Simulation summary

crystal & symmetry & system & method & computed bandgap [eV] & measured \\
\hline
Fe2GeO4 & Fd-3m & - & r2SCANh & 1.6 & optical gap 2.3 eV (spinel, single crystal, approximate, optical absorption edge) \\
SnGaCuSe4 & I-4 & - & hybrid DFT (HSE06) & 1.6 & SnGaCuSe4 (tetragonal): band gap 1.42 eV \\
CrGdO4 & I4122 & - & hybrid DFT (HSE06) & 2.0 & - \\
TlRbSe & R3m & same cell size and shape as RbTlS & HSE12s+SOC & 1.7 & - \\
CuTiP2O8 & P21/m & - & hybrid DFT (HSE06) & 4.1 & - \\
Al6VNb & P4/mmm & - & DFT (r2SCAN) & 0.0 & - \\
CrFeH & Pmma & -0.75% biaxial strain in the (100) plane & hybrid DFT (HSE06) & 0.0 & - \\
Rh4Sc3Sb3 & Imm2 & - & hybrid DFT (HSE06) & 0.0 & - \\